ScCoAl2 (Cmcm) by r²SCAN → energy above hull 29 meV/atom, cohesive energy 4.49 eV/atom, states at Fermi level 0.68 per eV per atom, unenhanced Sommerfeld coefficient 6.44 mJ/(mol K²), density 4.17 g/cm³
ZrAl3-type Pd3In by r²SCAN → energy above hull 0.0 meV/atom, cohesive energy 4.18 eV/atom, states at Fermi level 0.19 per eV per atom, unenhanced Sommerfeld coefficient 1.80 mJ/(mol K²), density 11.28 g/cm³